DFT results

V4GaSnC2 in No. 187 by r2SCAN-L → volume of the unit cell (Z = 1) 101.2 Å³, volume per atom 12.65 Å³
B2 CoGa by DFT-PBE → volume of the unit cell 23.97 Å³, number of formula units Z 1, volume per atom 11.99 Å³
Mg2STe in No. 115 by DFT-PBEsol → volume of the unit cell 109.8 Å³, number of formula units Z 1
Sc2HfAgN in P4/mmm by DFT-r2SCAN → volume of the unit cell (5 atoms) 85.45 Å³, volume per atom 17.09 Å³
LiTa7O12 in No. 162 by DFT-r2SCAN → volume of the unit cell (Z = 1) 230.8 Å³
NiPd3O8 in No. 12 by DFT-r2SCAN → volume of the unit cell 239.5 Å³, number of formula units Z 2
TbHg3 in No. 194 by DFT-PBE → volume of the unit cell 193.1 Å³, number of formula units Z 2
BeAg2SnTeSe3 in No. 1 by MACE-MPA-0 (machine-learned potential) → volume of the unit cell (8 atoms) 211.0 Å³
Ta2Ni2GeSi in No. 26 by DFT-HSE06 → volume of the unit cell (12 atoms) 162.9 Å³
HfTaSi4 in No. 12 by DFT-r2SCAN → volume of the unit cell (Z = 4) 372.1 Å³
Li9BiSb2 in Immm by DFT-r2SCAN → volume of the unit cell 430.5 Å³, number of formula units Z 2, volume per atom 17.94 Å³
Ga2Se (gallium(I) selenide) in No. 2 by r2SCAN+rVV10 → volume of the unit cell 1634 Å³, number of formula units Z 24, volume per atom 22.69 Å³